First-principles data

When Mn₃Co₄Si [I4/mmm, No. 139] is calculated with r²SCAN+DMFT at 600 K with a fixed double counting, the DMFT luminous transmittance of a 10 nm thick metallic film is 18 %, the energy gap of the paramagnetic phase in the DMFT optical-response calculation is 0.0 eV, the ∫σ_DMFT(ω)dω/∫σ_band(ω)dω for ħω below 0.5 eV is 39 %, the DMFT-calculated linear absorption coefficient for 5000 nm light is 22.4 per μm, the 5000 nm optical reflectivity within DMFT is 80 % and the flat-surface solar absorptivity calculated by DMFT is 36.8 %.